DFT results

GGA-PBEsol gives Al2Ti4CN in P-3m1, no. 164 a unit-cell volume (8 atoms) of 105.9 Å³.
GGA-PBE predicts that Os4ZrLa in P-3m1, no. 164 has a cell volume V of 217.8 Å³ and a number of atoms in the cell of 12.
GGA-PBEsol predicts that LiRhIn2 in Fm-3m has a unit cell volume of 265.5 Å³, a number of atoms in the cell of 16 and a volume per atom of 16.59 Å³.
r²SCAN gives AlAuZr in Cmcm, no. 63 a unit cell volume (Z = 4) of 220.9 Å³.
RPBE predicts that Fe in Im-3m has a unit-cell volume of 23.67 Å³, a number of atoms in the cell of 2 and a volume per atom of 11.83 Å³.
GGA-PBEsol gives YNi2P2 in I4/mmm a unit-cell volume of 136.4 Å³, a number of formula units Z of 2 and a volume per atom of 13.64 Å³.
r2SCAN+rVV10 predicts that ZnPdGa2Te5 in P3m1 has a volume of the unit cell of 258.1 Å³ and a number of formula units Z of 1.
r²SCAN predicts that rock-salt YSb in Fm-3m has a cell volume of 239.0 Å³ and a number of formula units Z of 4.
M06-SX gives SnZn2S4 in I-42m, no. 121 a cell volume of 311.7 Å³ and a number of formula units Z of 2.
GGA-PBEsol gives CaSrBa2 in Imm2, no. 44 a unit cell volume of 410.5 Å³ and a number of formula units Z of 2.
r²SCAN gives PdMg3Ge4O12 in P1, no. 1 a cell volume V (20 atoms) of 202.4 Å³ and a volume per atom of 10.12 Å³.
GGA-PBEsol gives AgRb3I2 in Immm, no. 71 a volume of the unit cell (12 atoms) of 573.5 Å³ and a volume per atom of 47.79 Å³.
GGA-PBE gives HfZn2GeO6 in R3, no. 146 a volume of the conventional unit cell (hexagonal axes) of 326.9 Å³, a number of formula units Z of 3 and a volume per atom of 10.90 Å³.
GGA-PBEsol gives CdBi2S4 in Fd-3m, no. 227 a unit-cell volume (56 atoms) of 1476 Å³.
r²SCAN predicts that Ca8N2P2TeSe in Amm2, no. 38 has a unit cell volume of 656.6 Å³, a number of formula units Z of 2 and a volume per atom of 23.45 Å³.
SevenNet-0 (machine-learned potential) predicts that MnPtCoNi5 in Pmmm has a cell volume V of 93.30 Å³ and a number of formula units Z of 1.
r²SCAN predicts that InCuTi in P63/mmc, no. 194 has a unit-cell volume (6 atoms) of 99.14 Å³.
r²SCAN gives cobalt orthogermanate (Co2GeO4) in Fd-3m, no. 227 a conventional cell volume (56 atoms) of 574.6 Å³.
r2SCAN+SOC gives GaBa5 in P4/mmm, no. 123 a cell volume (Z = 1) of 328.3 Å³.
PET-OMat-S (machine-learned potential) gives Mg3ZnS2Se2 in Pm a conventional cell volume of 193.2 Å³ and a number of formula units Z of 1.
r2SCAN+U gives MoZnCsF6 in Imma, no. 74 a unit cell volume (Z = 4) of 608.4 Å³.
SevenNet-0 (machine-learned potential) predicts that Ni2AgAu in P2/m has a volume of the unit cell (Z = 1) of 58.49 Å³.
HSE predicts that ordered In0.75Al0.25Sb in R3m, no. 160 has a unit cell volume (hexagonal axes, 24 atoms) of 805.8 Å³.
r²SCAN predicts that minrecordite ZnCaC2O6 has a cell volume (hexagonal axes, 30 atoms) of 322.8 Å³.
DFT-LDA gives NaCl-type scandium monoselenide a unit cell volume of 153.1 Å³ and a number of formula units Z of 4.
PET-MAD-S 1.6 (machine-learned potential) predicts that TiZrSiGe in Pm, no. 6 has a cell volume (8 atoms) of 134.9 Å³.
GGA-PBEsol gives WC-type molybdenum mononitride a volume of the unit cell (Z = 1) of 19.83 Å³ and a volume per atom of 9.915 Å³.
r²SCAN gives Zn2Rh6B in Fm-3m, no. 225 a unit cell volume (Z = 4) of 476.3 Å³.
r2SCAN+rVV10 gives TaYBr8 in I-4, no. 82 a unit cell volume of 546.6 Å³ and a number of atoms in the cell of 20.
GGA-PBEsol gives Al2ZnY3 in P4/mmm, no. 123 a unit cell volume of 134.4 Å³ and a number of formula units Z of 1.
r²SCAN gives zirconium germanate (ZrGeO4) in I41/amd, no. 141 a unit cell volume of 282.7 Å³ and a number of formula units Z of 4.
r²SCAN gives Pd3NiSc4 in P4/mmm, no. 123 a unit-cell volume (Z = 1) of 138.4 Å³.